Calculated properties

| formula | symmetry | case | method | E − E_rocksalt [meV/atom] |
|---|---|---|---|---|
| SrO | P6₃/mmc, no. 194 | starting from the wurtzite structure | RPA@r2SCAN | 96.80 |